{"compound": "CdAl4P4Se", "space_group": "R3m, #160", "method": "r2SCAN", "shear modulus [GPa]": 41.3, "Young's modulus [GPa]": 106, "Poisson ratio": 0.28, "density [g/cm³]": 3.22, "hydrostatic bulk modulus [GPa]": 81.5, "universal anisotropy index": 0.64}
{"compound": "AgZnGaS3", "space_group": "Cm", "system": "(010) surface, ending in AgZnGaS3 over AgZnGaS3", "method": "r2SCAN", "surface energy [J/m2]": 0.4}
{"compound": "BiIn3S4", "space_group": "Cc", "system": "interstitial Ag", "method": "r²SCAN+rVV10, against HSE06's band edges", "defect's deepest level, from the nearer band edge [eV]": 0.47}
{"compound": "Tc5Si3", "space_group": "I4/mcm, #140", "method": "r2SCAN", "bulk modulus [GPa]": 282}
{"compound": "RbTlMn2Br8", "space_group": "P-3, #147", "method": "HSE06", "sizes of the largest moments within atomic spheres (Mn) [μB]": 4.36}
{"compound": "ThOTe", "space_group": "P4/nmm, #129", "system": "T = 300 K", "method": "r²SCAN+rVV10", "lattice thermal conductivity (a) [W/(m K)]": 6.8, "lattice thermal conductivity (b) [W/(m K)]": 6.8, "lattice thermal conductivity (c) [W/(m K)]": 2.4}
{"compound": "zinc-blende AlAs", "space_group": "F-43m", "system": "holes", "method": "r²SCAN + SOC", "highest power factor over relaxation time (with a coefficient of at least 100 microvolt per K, 300 K) [×10¹⁰ W/(m K² s)]": 9.6, "highest power factor over relaxation time (with a coefficient of at least 100 microvolt per K, 600 K) [×10¹⁰ W/(m K² s)]": 39}
{"compound": "Sr4Y2Fe6O15", "space_group": "Fmm2, #42", "method": "r2SCAN", "Curie Weiss temperature [K]": -855}
{"compound": "Pnma NiSi(001) on top of I4_1/amd ZrSiO4(110)", "method": "r²SCAN+rVV10", "remark": "this method failed a lab check: work of separation", "work of separation [J/m²]": 1.13}
{"compound": "Ca2AlO3Br", "space_group": "P4/nmm", "method": "HSE06", "theoretical band gap [eV]": 5.7}
{"compound": "MoSeBr", "space_group": "F-43m, #216", "method": "r2SCAN", "energy above hull [meV/atom]": 30, "cohesive energy [eV/atom]": 3.92, "density [g/cm³]": 6.31}
{"compound": "interface between WC and Ga2AsP(001)", "method": "r²SCAN with HSE06 band edges", "remark": "this method failed a lab check: a barrier's change between two contacts on one III–V crystal; this method failed a lab check: a barrier's change between two nitrides or other such compounds on Si or Ge", "electron barrier [eV]": 1.06, "hole barrier [eV]": 0.753}